Calculated properties

When rocksalt lead sulfide (-0.5% biaxial strain in the (110) plane) is calculated with PET-MAD-S 1.6 (machine-learned potential), the lowest optical phonon at the zone centre (negative if imaginary) is 73.10 cm⁻¹. We ran PET-MAD-S 1.6 (machine-learned potential) on CdY₂ScC [No. 123] and found that its lowest optical phonon at the zone centre (negative if imaginary) is 94.07 cm⁻¹.